Computed values

I-42d AgAlS2(110) on I-42d ZnGeP2(110) / r2SCAN+rVV10 / work of separation: 1.58 J/m² / shortest distance across: 2.30 Å / interface dipole: 0.0500 eV
Cr4TiZr [F-43m] / r2SCAN / magnetic moment: 0.00 μB per atom
AcPu2N4 [Fd-3m] / r2SCAN / magnetisation: 0.66 T / spin polarisation at Fermi level: 100 %
BeMgTe2 [Pna2_1] / r2SCAN / magnetic moment: 0.00 μB per atom
IrMgNaO4 [Imma] / r2SCAN / field gradient Vzz (Na): 0.44 ×10²¹ V/m² / field gradient's asymmetry (Na): 0.75 / quadrupole coupling size (Na): 1.11 MHz / highest NQR line (Na): 0.605 MHz / field gradient Vzz (Mg): -1.39 ×10²¹ V/m² / field gradient's asymmetry (Mg): 0.46
CdMgSe2 [P-4m2] / HSE06+D3 / formation energy: -1.04 eV per atom
AlIr6MnB [F-43m] / r2SCAN / shear modulus: 134 GPa / Young's modulus: 346 GPa
Pt2Te3(0001) [R-3m]/Ba2ZnBi2(110) [Ibam] interface / r2SCAN+rVV10 (remark: this method failed a lab check: work of separation) / work of separation: 0.55 J/m²
ZnCd5Se6 [P3m1] / r2SCAN (remark: without LO-TO splitting) / highest zone-center phonon: 224 cm⁻¹
Pd6CaAs4 [P-6m2] / r2SCAN / width of hyperbolic range: 0.00 eV / mean interband ε2 from 800 to 2500 nm: 44
MnCa4F10 [R-3m] / r2SCAN+U / field gradient Vzz (Mn): -1.38 ×10²¹ V/m² / field gradient's asymmetry (Mn): 0.00 / quadrupole coupling size (Mn): 11.0 MHz / highest NQR line (Mn): 3.30 MHz
SnGaIn2Ag [P4/nmm] / r2SCAN / plasma frequency: 7.07 eV / rms Fermi velocity: 10.7 ×10⁵ m/s / resistivity times mean free path: 11.0 ×10⁻¹⁶ Ω m² / lowest plasma frequency: 5.23 eV / highest plasma frequency: 7.84 eV / resistivity times mean free path along best axis: 9.18 ×10⁻¹⁶ Ω m²
Fe2YSrO6 [Pmn2_1] / r2SCAN+U / largest spin moment within a sphere: 3.71 μB / best other order less best altermagnet: -27 meV per magnetic atom
Co(0001) [P6_3/mmc] contact on MoS2(0001) [R3m] / r2SCAN+rVV10 with HSE06 band edges (remark: this method failed a lab check: a barrier's change between two metals on one substrate) / electron barrier: 0.581 eV / hole barrier: 0.830 eV; vs measured: Co on MoS2: Schottky barrier for electrons 38 meV, or 0.038 eV (monolayer, flatband barrier, direct contact without hBN)
GaZn2AgSe4 [I-42m], Sr_Ag center / HSE06 / transition level above valence band (+1/0): 1.82 eV / transition level below conduction band (+1/0): 0.02 eV
WC-type hafnium monosulfide, +1.2% (11-20) biaxial strain / mBEEF / calculated band gap: 0.00 eV
V5Fe [Cmmm] / r2SCAN / Curie temperature: 112 K / mean field temperature: 222 K / Curie Weiss temperature: -628 K / magnon bandwidth: 215 meV
GaAlO3 [R32], Mg on Ga's site / r2SCAN with HSE06 band edges (remark: further charges may be stable) / transition level above valence band (0/-1): 1.33 eV / transition level below conduction band (0/-1): 4.69 eV
MnIBr4 [C2/c] / r2SCAN+U+rVV10 / calculated band gap with spin-orbit coupling: 0.00 eV
manganese monogermanide (MnGe) [P2_13], (100) slab / r2SCAN / surface energy: 1.01 J/m²
Ga3Ir4TaY2 [P-4m2] / r2SCAN / unscreened plasma energy of free electrons: 3.04 eV / least unscreened plasma energy over polarisations: 2.43 eV / lowest plasmon: 15.51 eV / sunlight absorbed by an opaque piece: 47 % / daylight through a 10 nm film: 27 % / width of hyperbolic range: 0.00 eV
Zn3MgO4 [Cm], Vac_O center, Wyck. 2a, frac. coords. 0.31 0 0.3, most defect-favoring growth limit / r2SCAN with HSE06 band edges (remark: further charges may be stable) / formation energy with Fermi level in mid gap: 0.43 eV
YTlTe2 [R-3m] / r2SCAN+rVV10 / nearest neighbours (Y–Te): 3.09 Å / nearest neighbours (Tl–Te): 3.43 Å
MoNb2Ti4 [P-1] / r2SCAN / bulk modulus: 141 GPa